GGA-PBEsol run on NbNi2 (space group I4/mmm) finished: lowest Γ-point phonon frequency excluding acoustic modes (imaginary reported as negative) = 190.6 cm^-1, mean linear expansion coefficient α at 300 K = 8.727 ×10⁻⁶ K⁻¹, linear thermal expansion coefficient perpendicular to the c axis at 300 K = 8.181 ×10⁻⁶ K⁻¹, αc at 300 K = 9.818 ×10⁻⁶ K⁻¹, mean Gruneisen parameter ⟨γ⟩ (300 K) = 1.861, isobaric heat capacity Cp at T = 300 K = 72.57 J/(mol K)
r²SCAN run on tetragonal MnFeAs (space group P4/nmm) finished: S_vib at 50 K = 7.2 J/(mol K), S_vib at 100 K = 29.1 J/(mol K), S_vib at 200 K = 68.4 J/(mol K), S_vib at 298 K = 95.4 J/(mol K), S_vib at 600 K = 146.1 J/(mol K), S_vib at 1000 K = 183.9 J/(mol K)
r²SCAN run on Bi2(SO4)3 (bismuth sulfate) (space group C2/c) finished: S_vib at 50 K = 44 J/(mol K), S_vib at 100 K = 121 J/(mol K), S_vib at 200 K = 250 J/(mol K), S_vib at 298 K = 350 J/(mol K), S_vib at 600 K = 578 J/(mol K), S_vib at 1000 K = 774 J/(mol K)
r²SCAN run on Lu2ThS3 (space group P-3m1) finished: E_hull = 0.0 meV atom⁻¹, E_coh = 5.98 eV/atom, total density of states (TDOS) at EF = 0.42 per eV per atom, γ_bare = 6.00 mJ/(mol K²), density = 9.05 g/cm³, E_form (SOC) = -2.060 eV/atom
r²SCAN run on Mg2Ag2Sn (space group P4/mbm) finished: E_hull = 77 meV atom⁻¹, E_coh = 2.58 eV/atom, total density of states (TDOS) at EF = 0.31 per eV per atom, γ_bare = 3.60 mJ/(mol K²), density = 6.37 g/cm³, E_form (SOC) = -0.100 eV/atom
r²SCAN run on BiPtAlO6 (space group P-31c) finished: E_hull = 75 meV atom⁻¹, E_coh = 4.65 eV/atom, total density of states (TDOS) at EF = 0.06 per eV per atom, γ_bare = 1.35 mJ/(mol K²), density = 8.77 g/cm³, E_form (SOC) = -1.429 eV/atom
r²SCAN run on TiV4Mn (space group C2/m) finished: E_hull = 55 meV atom⁻¹, E_coh = 4.46 eV/atom, total density of states (TDOS) at EF = 1.02 per eV per atom, γ_bare = 14.40 mJ/(mol K²), density = 6.11 g/cm³
r²SCAN run on K3Lu(PO4)2 (potassium lutetium double phosphate) (space group P21/m) finished: molar heat capacity at constant volume at 50 K = 62 J/(mol K), molar heat capacity at constant volume at 100 K = 137 J/(mol K), molar heat capacity at constant volume at 200 K = 211 J/(mol K), molar heat capacity at constant volume at 298 K = 253 J/(mol K), molar heat capacity at constant volume at 600 K = 312 J/(mol K), molar heat capacity at constant volume at 1000 K = 333 J/(mol K)
r²SCAN run on Sc3Ti3In2 (space group Pm) finished: E_hull = 34 meV atom⁻¹, E_coh = 4.15 eV/atom, total density of states (TDOS) at EF = 0.48 per eV per atom, γ_bare = 9.04 mJ/(mol K²), density = 5.04 g/cm³
r²SCAN run on VPt2Au (space group P4/mmm) finished: E_hull = 49 meV atom⁻¹, E_coh = 5.28 eV/atom, total density of states (TDOS) at EF = 0.72 per eV per atom, γ_bare = 6.80 mJ/(mol K²), density = 17.22 g/cm³, E_form (SOC) = -0.399 eV/atom
r²SCAN+rVV10 run on a-(Na2O)0.25(SiO2)0.75 (remark: a learned potential made the glass) finished: phonon entropy at 300 K = 2.13 k_B per atom, zero-point energy = 89.4 meV atom⁻¹
r²SCAN run on NiRh2Ir (space group Pmmm) finished: E_hull = 28 meV atom⁻¹, E_coh = 5.66 eV/atom, total density of states (TDOS) at EF = 1.09 per eV per atom, γ_bare = 10.32 mJ/(mol K²), density = 14.4 g/cm³, E_form (SOC) = 0.000 eV/atom
PBEsol+DMFT run on CuBeSe2 (space group I-42d), +1% uniaxial strain along [110] finished: electronic specific-heat coefficient γ = 7.296 mJ/(mol K²)
r²SCAN, harmonic, at constant volume run on Ti3Ga2N (space group P4132) finished: harmonic heat capacity CV at 298 K (r2SCAN) = 129.0 J/(mol K)
r²SCAN run on MgInSn2 (space group Cmcm) finished: E_hull = 140 meV atom⁻¹, E_coh = 2.61 eV/atom, total density of states (TDOS) at EF = 0.42 per eV per atom, γ_bare = 4.00 mJ/(mol K²), density = 5.88 g/cm³, E_form (SOC) = 0.043 eV/atom
r²SCAN run on LaScCu10 (space group Pmmm) finished: E_hull = 18 meV atom⁻¹, E_coh = 4.05 eV/atom, total density of states (TDOS) at EF = 0.54 per eV per atom, γ_bare = 15.2 mJ/(mol K²), density = 7.77 g/cm³
r²SCAN run on Mg5Rh6Ge (space group Immm) finished: E_hull = 0.0 meV atom⁻¹, E_coh = 4.34 eV/atom, total density of states (TDOS) at EF = 0.36 per eV per atom, γ_bare = 10.3 mJ/(mol K²), density = 7.78 g/cm³
GGA-PBEsol run on InGaS2 (space group Pmn21) finished: lowest Γ-point phonon frequency excluding acoustic modes (imaginary reported as negative) = 52.02 cm^-1, average ε∞ = 10.10, mean linear expansion coefficient α at 300 K = 5.643 ×10⁻⁶ K⁻¹, mean Gruneisen parameter ⟨γ⟩ (300 K) = 0.260, isobaric heat capacity Cp at T = 300 K = 91.88 J/(mol K), standard entropy at 298.15 K = 129.88 J/(mol K)
PBEsol+DMFT run on MnBSi (space group P21/m) finished: electronic specific-heat coefficient γ = 1.467 mJ/(mol K²)
r²SCAN run on Co2Zn2Ge (space group P-3m1) finished: E_hull = 120 meV atom⁻¹, E_coh = 3.22 eV/atom, total density of states (TDOS) at EF = 0.68 per eV per atom, γ_bare = 7.95 mJ/(mol K²), density = 7.89 g/cm³
r²SCAN run on rutile-type ruthenium dioxide (RuO2) finished: specific heat capacity at 300 K = 0.419 kJ/(kg K), electronic heat capacity = 0.9 J/(mol K)
PBEsol+DMFT run on HfRuSi (space group Pnma), (100)-oriented surface, 6.4 Å thick film finished: electronic specific-heat coefficient γ = 5.814 mJ/(mol K²)
r²SCAN+rVV10 run on Y6AuBi2 (space group P-62m) finished: E_hull = 0.0 meV atom⁻¹, E_coh = 4.65 eV/atom, total density of states (TDOS) at EF = 0.57 per eV per atom, γ_bare = 12.06 mJ/(mol K²), density = 7.41 g/cm³, E_form (SOC) = -0.757 eV/atom
r²SCAN run on ScGaSn2 (space group P4/mmm) finished: E_hull = 123 meV atom⁻¹, E_coh = 3.64 eV/atom, total density of states (TDOS) at EF = 0.43 per eV per atom, γ_bare = 4.04 mJ/(mol K²), density = 6.65 g/cm³, E_form (SOC) = -0.287 eV/atom
r²SCAN run on Mg5Sn2Ge2 (space group Cmce) finished: E_hull = 111 meV atom⁻¹, E_coh = 2.70 eV/atom, total density of states (TDOS) at EF = 0.17 per eV per atom, γ_bare = 3.51 mJ/(mol K²), density = 4.29 g/cm³, E_form (SOC) = -0.166 eV/atom
PBEsol+DMFT at 600 K with a fixed double counting run on Ti2Mn3Ga (space group P63/mmc), double counting: fixed, bands: pbesol, kelvin: 600 finished: DMFT magnetic-ion character of the band-edge states (lesser of the two edge values, 0 if there is no gap or a broad band defines it) = 0.00 %, electronic heat capacity coefficient by DMFT = 28.8 mJ/(mol K²)
r²SCAN run on Fe3Ni2 (space group Pmna) finished: E_hull = 77 meV atom⁻¹, E_coh = 4.67 eV/atom, total density of states (TDOS) at EF = 0.62 per eV per atom, γ_bare = 7.35 mJ/(mol K²), density = 8.30 g/cm³
r²SCAN run on gamma-SrRh2As2 finished: S_vib at 50 K = 24.0 J/(mol K), S_vib at 100 K = 68.5 J/(mol K), S_vib at 200 K = 138.5 J/(mol K), S_vib at 298 K = 184.5 J/(mol K), S_vib at 600 K = 269.5 J/(mol K), S_vib at 1000 K = 332.5 J/(mol K)
PBEsol+DMFT run on MoPt2Co (space group Cmcm) finished: electronic specific-heat coefficient γ = 18.792 mJ/(mol K²)
r²SCAN+U run on K4MnMo4O15 (space group P-3) finished: S_vib at 50 K = 62 J/(mol K), S_vib at 100 K = 190 J/(mol K), S_vib at 200 K = 418 J/(mol K), S_vib at 298 K = 590 J/(mol K), S_vib at 600 K = 948 J/(mol K), S_vib at 1000 K = 1236 J/(mol K)
r²SCAN run on Ta5W4Ru (space group P4/mmm) finished: E_hull = 13 meV atom⁻¹, E_coh = 7.99 eV/atom, total density of states (TDOS) at EF = 0.47 per eV per atom, γ_bare = 11.1 mJ/(mol K²), density = 17.43 g/cm³, E_form (SOC) = -0.200 eV/atom
a learned potential, harmonic, on a structure that the potential relaxed and DFT didn't run on Na2BaSiO4 (space group I-42m) finished: ω_upper/ω_lower of the lowest phonon gap (MLIP, 1 if none) = 1.05, zero-point energy from a machine-learned potential = 67.4 meV atom⁻¹, vibrational contribution to the entropy at T = 298 K (ML potential) = 174.4 J/(mol K)